Cl5H4P in Cm by r2SCAN+D4 → total spin moment 0.00 μB/formula unit
CNTi2 in R-3m by r2SCAN → total spin moment 0.00 μB/formula unit
EuIIn15Se16Te7 in P1 by r2SCANh → total spin moment 7.00 μB/formula unit
Fe2Ni in Cmme by PBEsol (remark: another spin order may be lower) → total spin moment 5.09 μB/formula unit
AsCsSn in P-43m by r2SCAN+rVV10 → total spin moment 0.00 μB/formula unit
Li2LuMnSe4 in P2/m by r2SCAN (remark: another spin order may be lower) → total spin moment 4.0 μB/formula unit
Ge2S3Zn in Imm2 by r2SCAN → total spin moment 0.00 μB/formula unit
In2Li in P63/mmc by r2SCAN → total spin moment 0.00 μB/formula unit
AgMn2Rh in P4/mmm by r2SCAN → total spin moment 0.00 μB/formula unit
hexagonal FeGe by LDA (remark: other calculations of this phase find no net moment) → total spin moment 1.52 μB/formula unit
Ce2SCl4 in C2/c by r2SCAN+U → total spin moment 2.00 μB/formula unit
ZrFe5Ge in Cmcm by r2SCAN → total spin moment 8.74 μB/formula unit